HSEsol predicts that CoHg5O6 [No. 156] (remark: another spin order may be lower) has a magnetic moment per formula unit of 3.06 μB. GGA-PBE gives NaOH [P63/m] a magnetic moment per formula unit of 0.00 μB. LAK gives BaCaZnP2 [Cmc21] a magnetic moment per formula unit of 0.00 μB. HSE06 predicts that MnO4TiV [No. 8] (remark: another spin order may be lower) has a magnetic moment per formula unit of 2.83 μB. r²SCAN gives AuCu7P16 [No. 1] a magnetic moment per formula unit of 0.00 μB. r²SCAN gives BeK2S4Si [No. 5] a magnetic moment per formula unit of 0.00 μB. r²SCAN gives GeO6ThTi [No. 8] a magnetic moment per formula unit of 0.00 μB. r²SCAN predicts that Ag2Sn [No. 63] has a magnetic moment per formula unit of 0.00 μB. r²SCAN predicts that NaSrCuF6 [P312] has a magnetic moment per formula unit of 0.00 μB. r²SCAN predicts that B5GdIr4 [No. 81] has a magnetic moment per formula unit of 0.00 μB. r²SCAN gives AlCrN4O2P2 [No. 2] a magnetic moment per formula unit of 0.00 μB. r²SCAN gives AlMo2Ti [No. 225] (remark: the magnetic order is undecided) a magnetic moment per formula unit of 0.93 μB. r²SCAN predicts that Hf3MoN6 [No. 11] has a magnetic moment per formula unit of 0.00 μB. r2SCAN+rVV10 gives HfMo2S5Se5Ti2 [No. 8] (remark: another spin order may be lower) a magnetic moment per formula unit of 3.44 μB. GGA-PBEsol predicts that Sc5Hf2N7 [Immm] has a magnetic moment per formula unit of 0.00 μB. GGA-PBEsol predicts that Er5O24Sc11 [No. 2] (remark: 4f moments left out) has a magnetic moment per formula unit of 0.00 μB. r²SCAN gives CaNi10Y [No. 47] a magnetic moment per formula unit of 4.45 μB. r²SCAN gives RuIr3 [P63/mmc] a magnetic moment per formula unit of 0.00 μB. PBEsol+U gives rubidium tetrachlorochromate(II) [No. 139] a magnetic moment per formula unit of 4.00 μB. r²SCAN gives Ga2Ni3Sc [No. 194] a magnetic moment per formula unit of 0.00 μB. r²SCAN gives LiBS2O8 [C2] a magnetic moment per formula unit of 0.00 μB. GGA-PBEsol gives Al2C2CrZr3 [No. 156] (remark: another spin order may be lower) a magnetic moment per formula unit of 1.09 μB. PBEsol+U predicts that Na2AuCoO4 [Pm] has a magnetic moment per formula unit of 0.00 μB. HSE06 predicts that CsCuGeSe3 [No. 90] has a magnetic moment per formula unit of 0.00 μB.